DFT results

r2SCAN run on CrPd7Cu4 [C2/m] finished: magnetic moment per formula unit = 0.00 μB
r2SCAN run on tetragonal Zr₃Co [I4̄2m, #121] finished: magnetic moment per formula unit = 0.00 μB
r2SCAN run on LiMgN [Pnma] finished: magnetic moment per formula unit = 0.00 μB
r2SCAN run on cubic Sr₂MgOsO₆ [Fm3̄m, #225] (remark: another spin order may be lower) finished: magnetic moment per formula unit = 2.0 μB
r2SCAN run on LaMg3P3 [P63/mmc] finished: magnetic moment per formula unit = 0.00 μB
r2SCAN run on rhombohedral GdGaO₃ [R3̄c, #167] finished: magnetic moment per formula unit = 0.00 μB
r2SCAN run on tetragonal Sc₂In₂N₃ [P4̄m2, #115] finished: magnetic moment per formula unit = 0.00 μB
r2SCAN run on orthorhombic Cs₂BrClF₈ [Immm, #71] finished: magnetic moment per formula unit = 0.00 μB
PBEsol run on cubic VIn₄ [Im3̄m, #229] (remark: another spin order may be lower) finished: magnetic moment per formula unit = 0.89 μB
r2SCAN run on C15 ZrCo2 [Fd-3m] finished: magnetic moment per formula unit = 2.03 μB
r2SCAN run on monoclinic CsUO₃Br [P2₁/m, #11] finished: magnetic moment per formula unit = 0.00 μB
r2SCAN run on TlBi [Fm-3m] finished: magnetic moment per formula unit = 0.00 μB
rev-vdW-DF2 run on trigonal BaSn₂ [P3̄m1, #164] finished: magnetic moment per formula unit = 0.00 μB
r2SCAN run on Pt2In3Al [Pn-3m] finished: magnetic moment per formula unit = 0.00 μB
r2SCAN run on cubic RbHgNbF₆ [F4̄3m, #216] finished: magnetic moment per formula unit = 0.00 μB
r2SCAN run on Mn2Ga3 [P4132] finished: magnetic moment per formula unit = 0.00 μB
WC run on orthorhombic Fe₂CoNi₅ [Pmmm, #47] (remark: another spin order may be lower) finished: magnetic moment per formula unit = 10.39 μB
r2SCAN run on monoclinic Cs₂Ni(PO₄)(OH) [P2₁, #4] (remark: the magnetic order is undecided) finished: magnetic moment per formula unit = 2.0 μB
r2SCAN run on monoclinic Pt₂I₃Cl [P2₁, #4] finished: magnetic moment per formula unit = 0.00 μB
r2SCAN run on cubic NaPtSb [F4̄3m, #216] finished: magnetic moment per formula unit = 0.00 μB
r2SCAN run on rhombohedral MoHS [R3m, #160] finished: magnetic moment per formula unit = 0.00 μB
r2SCAN+D3(BJ) run on triclinic FeTeCl₇ [P1, #1] (remark: other calculations of this phase find no net moment) finished: magnetic moment per formula unit = 5.00 μB
r2SCAN run on Li3RhO4 [Cmmm] (remark: not the ground state) finished: magnetic moment per formula unit = 2.0 μB
r2SCAN run on hexagonal Zr₂TiO₃ [P6̄2m, #189] finished: magnetic moment per formula unit = 0.00 μB
r2SCAN+rVV10 run on K2HgCdF6 [P21/c] finished: magnetic moment per formula unit = 0.00 μB
r2SCAN run on rhombohedral Li₄SrP₂ [R3̄m, #166] finished: magnetic moment per formula unit = 0.00 μB
r2SCAN run on tetragonal BeB₂O₄ [I4cm, #108] finished: magnetic moment per formula unit = 0.00 μB
PBEsol run on full-Heusler Co₂MnGa finished: magnetic moment per formula unit = 4.07 μB
PBEsol run on tetragonal Fe₄Ni₃Pt₃Cu₂ [I4/mmm, #139] (remark: another spin order may be lower) finished: magnetic moment per formula unit = 13.09 μB
optB86b-vdW run on trigonal Zn₂GaAl₃ [P3̄m1, #164] finished: magnetic moment per formula unit = 0.00 μB
HSE06 run on trigonal Ca₃Sb₂ [P312, #149] finished: magnetic moment per formula unit = 0.00 μB
HSE06 run on cubic BeMoO₄ [F4̄3m, #216] finished: magnetic moment per formula unit = 0.00 μB